When RhNiMgIn in Pmmm is calculated with WC (remark: doubtful: it includes the strain energy of another functional's geometry), the ΔE_mix vs. P4/mmm RhNiMg2 and P4/mmm RhNiIn2 is -85.70 meV/atom.